F₂RbTl (space group Pmc2₁) by r²SCAN => Bader volume averaged over Rb sites 25.6 Å³, Bader volume averaged over Tl sites 29.8 Å³, Bader volume averaged over F sites 16.4 Å³
Bi6GeSe10 (space group R-3m) by r²SCAN+rVV10 => Bader volume averaged over Ge sites 18.5 Å³, Bader volume averaged over Bi sites 24.1 Å³, Bader volume averaged over Se sites 31.6 Å³
SSeTlY (space group P6₃mc) by r²SCAN+rVV10 => Bader volume averaged over Tl sites 30.1 Å³, Bader volume averaged over Y sites 14.8 Å³, Bader volume averaged over Se sites 33.0 Å³, Bader volume averaged over S sites 30.5 Å³
Bi₃Sn (space group Pmm2) by r²SCAN+rVV10 => Bader volume averaged over Sn sites 30.7 Å³, Bader volume averaged over Bi sites 34.2 Å³
Br₉Ce₂Na₄ (space group P3̄c1) by r²SCAN+U => Bader volume averaged over Na sites 9.9 Å³, Bader volume averaged over Ce sites 23.2 Å³, Bader volume averaged over Br sites 43.9 Å³
C₃₁H₃₂BrN₃O₃ (space group P1) by r²SCAN+rVV10 => Bader volume averaged over C sites 9.5 Å³, Bader volume averaged over H sites 6.7 Å³, Bader volume averaged over O sites 15.2 Å³, Bader volume averaged over N sites 12.3 Å³, Bader volume averaged over Br sites 37.4 Å³
Cr₆PdS₈ (space group R3̄) by r²SCAN => Bader volume averaged over Pd sites 22.5 Å³, Bader volume averaged over Cr sites 10.3 Å³, Bader volume averaged over S sites 23.1 Å³
Al₃Au₃Sr (space group P2₁/m) by r²SCAN => Bader volume averaged over Sr sites 20.1 Å³, Bader volume averaged over Au sites 32.6 Å³, Bader volume averaged over Al sites 9.5 Å³
AsSe₂SiY₄ (space group P2/m) by r²SCAN => Bader volume averaged over Y sites 16.0 Å³, Bader volume averaged over Si sites 33.9 Å³, Bader volume averaged over As sites 33.3 Å³, Bader volume averaged over Se sites 33.0 Å³
Cs₂O₅V₂ (space group C2/m) by r²SCAN+U => Bader volume averaged over Cs sites 32.5 Å³, Bader volume averaged over V sites 7.8 Å³, Bader volume averaged over O sites 15.4 Å³
VMoP2 (space group P-3m1) by r²SCAN => Bader volume averaged over V sites 9.3 Å³, Bader volume averaged over Mo sites 13.3 Å³, Bader volume averaged over P sites 16.3 Å³
CaLaMg₂ (space group P4/mmm) by r²SCAN => Bader volume averaged over Ca sites 18.1 Å³, Bader volume averaged over La sites 34.7 Å³, Bader volume averaged over Mg sites 36.8 Å³
Ag₃CaZn₂ (space group Cmcm) by r²SCAN => Bader volume averaged over Ca sites 15.8 Å³, Bader volume averaged over Ag sites 23.0 Å³, Bader volume averaged over Zn sites 17.0 Å³
GeHgLi₂Se₄ (space group I4̄2m) by r²SCAN+rVV10 => Bader volume averaged over Li sites 3.6 Å³, Bader volume averaged over Hg sites 27.1 Å³, Bader volume averaged over Ge sites 15.7 Å³, Bader volume averaged over Se sites 35.8 Å³
K3InNp2S6 (space group C2/m) by r²SCAN+rVV10 => Bader volume averaged over K sites 20.9 Å³, Bader volume averaged over In sites 16.1 Å³, Bader volume averaged over Np sites 21.3 Å³, Bader volume averaged over S sites 32.0 Å³
In3NpF7 (space group Cm) by r²SCAN+U => Bader volume averaged over In sites 31.4 Å³, Bader volume averaged over Np sites 17.4 Å³, Bader volume averaged over F sites 17.0 Å³
CaFeLaO₆V (space group P1) by r²SCAN+U => Bader volume averaged over Ca sites 11.7 Å³, Bader volume averaged over La sites 17.2 Å³, Bader volume averaged over Fe sites 7.2 Å³, Bader volume averaged over V sites 6.6 Å³, Bader volume averaged over O sites 12.1 Å³
MgY₇ (space group Fm3̄m) by r²SCAN => Bader volume averaged over Y sites 30.1 Å³, Bader volume averaged over Mg sites 36.5 Å³